GGA-PBEsol predicts that Al4As2Bi [P1, no. 1] has a crystallographic density Dx of 4.923 g/cc, a mean NN distance of 2.527 Å, a cell parameter a of 6.306 Å, a unit-cell edge length b of 6.541 Å, a c of 8.137 Å and a mean first-shell distance at the Al site of 2.655 Å. r²SCAN gives Cu9SrZn2 [I4_1/amd, no. 141] a crystallographic density Dx of 7.79 g/cc, a signed distance to the hull of all other phases (positive above) of 29 meV/atom, an atomization energy per atom of 3.37 eV per atom and a DOS(EF) of 0.32 per eV per atom. r2SCAN+U predicts that beta-disodium manganese diphosphate has a crystallographic density Dx of 3.01 g/cc. r2SCAN+rVV10 predicts that In2LiN2 [R-3m, no. 166] has a crystallographic density Dx of 5.85 g/cc and an atomization energy per atom of 3.34 eV per atom. r²SCAN gives LiTi(CN2)2 [Pbcn] a crystallographic density Dx of 2.64 g/cc, a signed distance to the hull of all other phases (positive above) of 102 meV/atom, an atomization energy per atom of 5.72 eV per atom and a DOS(EF) of 0.08 per eV per atom. r2SCAN+rVV10 predicts that Bi4S5Te [P2_1/m, no. 11] has a crystallographic density Dx of 6.67 g/cc, a signed distance to the hull of all other phases (positive above) of 13 meV/atom and an atomization energy per atom of 3.22 eV per atom. r2SCAN+D4 predicts that 1T-germanium ditelluride [P-3m1, no. 164] has a crystallographic density Dx of 6.35 g/cc, a signed distance to the hull of all other phases (positive above) of 135 meV/atom and a DOS(EF) of 0.61 per eV per atom. HSE gives BeMg3STe3 [R3m, no. 160] a crystallographic density Dx of 3.722 g/cc, a mean NN distance of 2.421 Å, a cell parameter a of 8.627 Å, a c of 10.32 Å and an average Mg-site bond length (4 nearest neighbors) of 2.705 Å. r2SCAN+rVV10 gives HS2Sb [Pnma, no. 62] a crystallographic density Dx of 3.84 g/cc, a signed distance to the hull of all other phases (positive above) of -13 meV/atom and an atomization energy per atom of 3.10 eV per atom. GGA-PBEsol predicts that Au4Pd3Pt5 [P-1, no. 2] has a crystallographic density Dx of 18.56 g/cc, a signed distance to the hull of all other phases (positive above) of 28 meV/atom and a DOS(EF) of 1.16 per eV per atom. r²SCAN gives CaGeMn [P4/nmm, no. 129] a crystallographic density Dx of 4.34 g/cc, a signed distance to the hull of all other phases (positive above) of -93 meV/atom and an atomization energy per atom of 3.68 eV per atom. r²SCAN gives Fe0.67B0.2W0.08Zr0.05 metallic glass (remark: a learned potential made the glass) a dens. of 8.556 g/cc and a formation energy per atom (E_form) of 0.056 eV per atom. r²SCAN gives O6SrTeZr [P312, no. 149] a crystallographic density Dx of 5.00 g/cc, a signed distance to the hull of all other phases (positive above) of 24 meV/atom and an atomization energy per atom of 5.51 eV per atom. r2SCAN+rVV10 predicts that a-Sn0.78Ga0.13Zn0.09O1.85 (remark: a learned potential made the glass) has a mass density ρm of 6.40 g/cc. r2SCAN+rVV10 predicts that amorphous zirconium lanthanum oxynitride (La/(Zr+La) = 0.3, N/(N+O) = 0.2) (remark: a learned potential made the glass) has a mass density ρm of 5.77 g/cc. rev-vdW-DF2 gives Ag3BiCl7 [Cm, no. 8] a crystallographic density Dx of 4.44 g/cc and a signed distance to the hull of all other phases (positive above) of 47 meV/atom. r2SCANh gives As7BiCu23GaS32 [Cm, no. 8] a crystallographic density Dx of 4.63 g/cc. r²SCAN gives RbGeBi [P63mc] a crystallographic density Dx of 5.591 g/cc, a mean NN distance of 3.081 Å, a cell parameter a of 4.314 Å, a c of 13.53 Å and an average Ge-site bond length (3 nearest neighbors) of 2.834 Å. GGA-PBEsol predicts that Heusler InPd2Sc has a crystallographic density Dx of 9.08 g/cc, a signed distance to the hull of all other phases (positive above) of -49 meV/atom and a DOS(EF) of 0.50 per eV per atom. r²SCAN gives K2Nb4O11 [P1, no. 1] a crystallographic density Dx of 4.84 g/cc, a signed distance to the hull of all other phases (positive above) of 26 meV/atom and an atomization energy per atom of 6.26 eV per atom. r²SCAN gives CrAsP [C2/m] a crystallographic density Dx of 6.01 g/cc. r²SCAN gives Cr4NiSe8Zn [F-43m, no. 216] a crystallographic density Dx of 5.58 g/cc. r2SCAN+rVV10 predicts that a-Te0.59Ge0.36Sn0.05 (remark: a learned potential made the glass) has a mass density ρm of 5.54 g/cc. r²SCAN predicts that Y3Cu2Ge4 [C2/m] has a crystallographic density Dx of 6.42 g/cc, a signed distance to the hull of all other phases (positive above) of -11 meV/atom, an atomization energy per atom of 4.73 eV per atom and a DOS(EF) of 0.38 per eV per atom. r²SCAN gives BaCl5Sc [C2/c, no. 15] a crystallographic density Dx of 3.51 g/cc and an atomization energy per atom of 4.37 eV per atom. r2SCAN+rVV10 predicts that a-Al0.65Ti0.19Sr0.16O1.52 (remark: a learned potential made the glass) has a mass density ρm of 3.50 g/cc. r2SCAN+rVV10 gives KO12RbSn2Ti2Y2 [P2_1, no. 4] a crystallographic density Dx of 5.26 g/cc, a signed distance to the hull of all other phases (positive above) of 17 meV/atom and an atomization energy per atom of 5.99 eV per atom. r2SCAN+D4 predicts that bismuth zinc titanate (Bi2ZnTiO6) [P1, no. 1] has a crystallographic density Dx of 6.90 g/cc. r²SCAN gives N9Na2W6 [P-62m, no. 189] a crystallographic density Dx of 10.95 g/cc, an atomization energy per atom of 6.03 eV per atom and a DOS(EF) of 0.134 per eV per atom. r2SCAN+rVV10 predicts that a-Ta0.63Bi0.25W0.07Zr0.05O2.26 (remark: a learned potential made the glass) has a dens. of 7.696 g/cc, a Young's modulus E of 74.1 GPa, a mean number of nearest neighbours around a cation of 5.67, an average distance between bonded atoms of 2.054 Å and a formation energy per atom (E_form) of -2.68 eV per atom. r²SCAN predicts that Cu0.59B0.21Pd0.13Zr0.07 metallic glass (remark: a learned potential made the glass) has a mass density ρm of 8.45 g/cc. r²SCAN predicts that Mo3PtSe8 [R-3, no. 148] has a crystallographic density Dx of 7.713 g/cc, a mean NN distance of 2.563 Å, a cell parameter a of 8.807 Å, a c of 10.72 Å and an average Pt-site bond length (6 nearest neighbors) of 2.593 Å.